r²SCAN+rVV10 with HSE06 band edges run on Bi3AcS6 [P21/m], Eu_{Bi}, site 2e at 0.81 0.25 0.52 finished: zero phonon line (hole capture at charge -1) = 1.08 eV, relaxation energy (hole capture at charge -1) = 0.20 eV, mean phonon energy (hole capture at charge -1) = 26 meV, lower bound on the Huang Rhys factor (hole capture at charge -1) = 7.6, classical barrier to nonradiative capture (hole capture at charge -1) = 0.97 eV, emission peak if radiative (hole capture at charge -1) = 0.88 eV
r²SCAN+rVV10 with HSE06 band edges run on HgLiCsTe2 [I-4m2], Fe_{Li} (remark: further charges may be stable) finished: zero phonon line (electron capture at charge +2) = 1.02 eV, relaxation energy (electron capture at charge +2) = 0.21 eV, mean phonon energy (electron capture at charge +2) = 18 meV, lower bound on the Huang Rhys factor (electron capture at charge +2) = 12.1, classical barrier to nonradiative capture (electron capture at charge +2) = 0.77 eV, emission peak if radiative (electron capture at charge +2) = 0.81 eV
r²SCAN with HSE06 band edges run on Sc2S3 [C2/m], V_{Sc}, site 2d at 0 0.5 0.5 finished: zero phonon line (electron capture at charge +1) = 0.99 eV, relaxation energy (electron capture at charge +1) = 0.86 eV, mean phonon energy (electron capture at charge +1) = 20 meV, lower bound on the Huang Rhys factor (electron capture at charge +1) = 43.2, classical barrier to nonradiative capture (electron capture at charge +1) = 0.01 eV
r²SCAN with HSE06 band edges run on columbite Nb2MgO6, N_{O}, site 8d at 0.24 0.38 0.42 (remark: further charges may be stable) finished: zero phonon line (electron capture at charge 0) = 3.09 eV, relaxation energy (electron capture at charge 0) = 1.15 eV, mean phonon energy (electron capture at charge 0) = 60 meV, lower bound on the Huang Rhys factor (electron capture at charge 0) = 19.1, emission peak if radiative (electron capture at charge 0) = 1.95 eV
r²SCAN+rVV10 with HSE06 band edges run on TlSbP2S6 [P21], S vacancy, site 2a at 0.09 0.7 0.23 finished: zero phonon line (electron capture at charge +1) = 1.98 eV, relaxation energy (electron capture at charge +1) = 0.78 eV, mean phonon energy (electron capture at charge +1) = 38 meV, lower bound on the Huang Rhys factor (electron capture at charge +1) = 20.6, classical barrier to nonradiative capture (electron capture at charge +1) = 0.46 eV, emission peak if radiative (electron capture at charge +1) = 1.20 eV
r²SCAN+rVV10 with HSE06 band edges run on rock-salt PbTe, H_{i} finished: zero phonon line (electron capture at charge 0) = 0.80 eV, classical barrier to nonradiative capture (electron capture at charge 0) = 0.00 eV
r²SCAN with HSE06 band edges run on CaWO4 [I41/a], F on O's site (remark: further charges may be stable) finished: zero phonon line (hole capture at charge 0) = 4.13 eV, relaxation energy (hole capture at charge 0) = 0.96 eV, mean phonon energy (hole capture at charge 0) = 79 meV, lower bound on the Huang Rhys factor (hole capture at charge 0) = 12.1, classical barrier to nonradiative capture (hole capture at charge 0) = 2.62 eV, emission peak if radiative (hole capture at charge 0) = 3.17 eV
r²SCAN with HSE06 band edges run on Ag2BeSiSe4 [I-4], Si vacancy finished: zero phonon line (electron capture at charge 0) = 1.30 eV, relaxation energy (electron capture at charge 0) = 1.30 eV
r²SCAN+rVV10 with HSE06 band edges run on V2O5 [Pnma], Mo on V's site, site 4c at 0.37 0.25 0.02 finished: zero phonon line (hole capture at charge 0) = 2.65 eV, relaxation energy (hole capture at charge 0) = 0.31 eV, mean phonon energy (hole capture at charge 0) = 83 meV, emission peak if radiative (hole capture at charge 0) = 2.35 eV
r²SCAN with HSE06 band edges run on GaInBa2O5 [Imma], Ga_{In} finished: zero phonon line (electron capture at charge +1) = 2.63 eV, relaxation energy (electron capture at charge +1) = 1.02 eV, mean phonon energy (electron capture at charge +1) = 47 meV, lower bound on the Huang Rhys factor (electron capture at charge +1) = 21.8, classical barrier to nonradiative capture (electron capture at charge +1) = 0.63 eV, emission peak if radiative (electron capture at charge +1) = 1.61 eV
r²SCAN with HSE06 band edges run on GaCdON [Pca21], N_{O} finished: zero phonon line (hole capture at charge -1) = 0.99 eV, relaxation energy (hole capture at charge -1) = 0.33 eV, emission peak if radiative (hole capture at charge -1) = 0.66 eV
r²SCAN with HSE06 band edges run on ZrO2 [P42/nmc], Ar_{i} (remark: further charges may be stable) finished: zero phonon line (hole capture at charge -1) = 5.15 eV, relaxation energy (hole capture at charge -1) = 0.44 eV, mean phonon energy (hole capture at charge -1) = 80 meV, lower bound on the Huang Rhys factor (hole capture at charge -1) = 5.5, classical barrier to nonradiative capture (hole capture at charge -1) = 12.69 eV, emission peak if radiative (hole capture at charge -1) = 4.72 eV
r²SCAN with HSE06 band edges run on Na2KBO3 [Pmmn], Be_{B} (remark: further charges may be stable) finished: zero phonon line (electron capture at charge 0) = 2.30 eV, relaxation energy (electron capture at charge 0) = 1.29 eV, mean phonon energy (electron capture at charge 0) = 71 meV, lower bound on the Huang Rhys factor (electron capture at charge 0) = 18.1, classical barrier to nonradiative capture (electron capture at charge 0) = 0.20 eV, emission peak if radiative (electron capture at charge 0) = 1.01 eV
r²SCAN with HSE06 band edges run on β-NaFeO2-type MgSiN2, Yb_{Mg} finished: zero phonon line (electron capture at charge +1) = 2.93 eV, relaxation energy (electron capture at charge +1) = 0.54 eV, mean phonon energy (electron capture at charge +1) = 88 meV, lower bound on the Huang Rhys factor (electron capture at charge +1) = 6.1, classical barrier to nonradiative capture (electron capture at charge +1) = 2.65 eV, emission peak if radiative (electron capture at charge +1) = 2.39 eV
r²SCAN with HSE06 band edges run on KNb3O8 [Cmcm], Nb vacancy, site 4c at 0 0.76 0.25 finished: zero phonon line (hole capture at charge -2) = 2.59 eV, classical barrier to nonradiative capture (hole capture at charge -2) = 0.11 eV
r²SCAN+rVV10 with HSE06 band edges run on C15H15NSe2 [P-1], V_{H}, site 2i at 0.05 0.47 0.38 finished: zero phonon line (hole capture at charge -1) = 2.92 eV, relaxation energy (hole capture at charge -1) = 0.29 eV, mean phonon energy (hole capture at charge -1) = 71 meV, classical barrier to nonradiative capture (hole capture at charge -1) = 5.97 eV, emission peak if radiative (hole capture at charge -1) = 2.63 eV, emission width at 300 K (hole capture at charge -1) = 0.36 eV
r²SCAN with HSE06 band edges run on Al7BN8 [Cm], Sb_{Al}, site 4b at 0.34 0.24 0.17 finished: zero phonon line (hole capture at charge +1) = 2.77 eV, relaxation energy (hole capture at charge +1) = 1.20 eV, mean phonon energy (hole capture at charge +1) = 67 meV, lower bound on the Huang Rhys factor (hole capture at charge +1) = 17.8, classical barrier to nonradiative capture (hole capture at charge +1) = 0.52 eV, emission peak if radiative (hole capture at charge +1) = 1.57 eV
r²SCAN with HSE06 band edges run on CoBO3 [R-3c], interstitial Co (remark: further charges may be stable) finished: zero phonon line (hole capture at charge +1) = 1.78 eV, relaxation energy (hole capture at charge +1) = 0.45 eV, mean phonon energy (hole capture at charge +1) = 63 meV, classical barrier to nonradiative capture (hole capture at charge +1) = 0.98 eV, emission peak if radiative (hole capture at charge +1) = 1.33 eV, emission width at 300 K (hole capture at charge +1) = 0.43 eV
r²SCAN with HSE06 band edges run on stillwellite-type LaSiBO5 [P31], Ge_{B} finished: zero phonon line (electron capture at charge 0) = 3.78 eV, relaxation energy (electron capture at charge 0) = 1.73 eV, mean phonon energy (electron capture at charge 0) = 67 meV, lower bound on the Huang Rhys factor (electron capture at charge 0) = 25.9, emission peak if radiative (electron capture at charge 0) = 2.05 eV
hybrid DFT (HSE06) run on perovskite SnBaO3, Mn_{Sn} finished: zero phonon line (hole capture at charge -1) = 1.96 eV, relaxation energy (hole capture at charge -1) = 0.94 eV, mean phonon energy (hole capture at charge -1) = 66 meV, lower bound on the Huang Rhys factor (hole capture at charge -1) = 14.2, classical barrier to nonradiative capture (hole capture at charge -1) = 0.28 eV, emission peak if radiative (hole capture at charge -1) = 1.02 eV
r²SCAN+rVV10 with HSE06 band edges run on C20H14O2 [P-1], V_{H}, site 2i at 0.46 0.85 0.29 finished: zero phonon line (electron capture at charge +1) = 2.62 eV, relaxation energy (electron capture at charge +1) = 0.38 eV, mean phonon energy (electron capture at charge +1) = 88 meV, classical barrier to nonradiative capture (electron capture at charge +1) = 3.34 eV, emission peak if radiative (electron capture at charge +1) = 2.25 eV, emission width at 300 K (electron capture at charge +1) = 0.44 eV
r²SCAN+rVV10 with HSE06 band edges run on vacancy-ordered layered perovskite Bi2Cs3Br9, Mg_{Bi} (remark: further charges may be stable) finished: zero phonon line (electron capture at charge 0) = 1.95 eV, relaxation energy (electron capture at charge 0) = 1.36 eV, mean phonon energy (electron capture at charge 0) = 17 meV, lower bound on the Huang Rhys factor (electron capture at charge 0) = 79.0, classical barrier to nonradiative capture (electron capture at charge 0) = 0.07 eV
r²SCAN with HSE06 band edges run on GaSr2BaO4F [I4/mcm], V_{F} finished: zero phonon line (hole capture at charge 0) = 3.64 eV, relaxation energy (hole capture at charge 0) = 0.96 eV, mean phonon energy (hole capture at charge 0) = 41 meV, lower bound on the Huang Rhys factor (hole capture at charge 0) = 23.2, classical barrier to nonradiative capture (hole capture at charge 0) = 1.87 eV, emission peak if radiative (hole capture at charge 0) = 2.68 eV
r²SCAN with HSE06 band edges run on ordered Hf0.75Zr0.25O2 [I-42m], Al_{Hf}, site 2a at 0 0 0 finished: zero phonon line (electron capture at charge 0) = 5.16 eV, relaxation energy (electron capture at charge 0) = 1.81 eV, mean phonon energy (electron capture at charge 0) = 50 meV, lower bound on the Huang Rhys factor (electron capture at charge 0) = 36.3, classical barrier to nonradiative capture (electron capture at charge 0) = 1.55 eV, emission peak if radiative (electron capture at charge 0) = 3.35 eV
r²SCAN with HSE06 band edges run on ullmannite-type IrSbSe, V_{Ir} (remark: further charges may be stable) finished: zero phonon line (electron capture at charge 0) = 0.96 eV, relaxation energy (electron capture at charge 0) = 0.08 eV, emission peak if radiative (electron capture at charge 0) = 0.88 eV, emission width at 300 K (electron capture at charge 0) = 0.15 eV
r²SCAN with HSE06 band edges run on GaAl7N8 [Cm], Ga vacancy finished: zero phonon line (electron capture at charge -2) = 1.98 eV, relaxation energy (electron capture at charge -2) = 0.63 eV, mean phonon energy (electron capture at charge -2) = 80 meV, lower bound on the Huang Rhys factor (electron capture at charge -2) = 7.8, classical barrier to nonradiative capture (electron capture at charge -2) = 0.73 eV, emission peak if radiative (electron capture at charge -2) = 1.36 eV
r²SCAN+rVV10 with HSE06 band edges run on ordered Mg0.5Cd0.5Te0.5Se0.5 [R3m], F_{Te} finished: zero phonon line (hole capture at charge 0) = 1.08 eV, mean phonon energy (hole capture at charge 0) = 14 meV, classical barrier to nonradiative capture (hole capture at charge 0) = 0.01 eV
hybrid DFT (HSE06) run on sinoite (Si2ON2), V_{N} (remark: further charges may be stable) finished: zero phonon line (hole capture at charge -1) = 3.60 eV, relaxation energy (hole capture at charge -1) = 1.29 eV, mean phonon energy (hole capture at charge -1) = 84 meV, lower bound on the Huang Rhys factor (hole capture at charge -1) = 15.3, classical barrier to nonradiative capture (hole capture at charge -1) = 1.04 eV, emission peak if radiative (hole capture at charge -1) = 2.32 eV
r²SCAN with HSE06 band edges run on Sn2O5S [P-421c], Cl_{O}, site 8e at 0.15 0.32 0.44 finished: zero phonon line (electron capture at charge +1) = 2.35 eV, classical barrier to nonradiative capture (electron capture at charge +1) = 0.03 eV
r²SCAN with HSE06 band edges run on scheelite-type TcKO4 [I41/a], H_{i} finished: zero phonon line (hole capture at charge 0) = 3.25 eV, relaxation energy (hole capture at charge 0) = 0.92 eV, mean phonon energy (hole capture at charge 0) = 70 meV, lower bound on the Huang Rhys factor (hole capture at charge 0) = 13.1, emission peak if radiative (hole capture at charge 0) = 2.33 eV
r²SCAN+rVV10 with HSE06 band edges run on MgPSeS2 [C2/m], As_{S} finished: zero phonon line (electron capture at charge 0) = 1.76 eV, relaxation energy (electron capture at charge 0) = 0.41 eV, mean phonon energy (electron capture at charge 0) = 40 meV, lower bound on the Huang Rhys factor (electron capture at charge 0) = 10.3, emission peak if radiative (electron capture at charge 0) = 1.35 eV
r²SCAN with HSE06 band edges run on Bi2Sr2O5 [P21/m], Cl_{O}, site 4f at 0.19 0.51 0.93 finished: zero phonon line (hole capture at charge 0) = 2.62 eV, relaxation energy (hole capture at charge 0) = 0.91 eV, mean phonon energy (hole capture at charge 0) = 40 meV, classical barrier to nonradiative capture (hole capture at charge 0) = 0.80 eV, emission peak if radiative (hole capture at charge 0) = 1.71 eV, emission width at 300 K (hole capture at charge 0) = 0.56 eV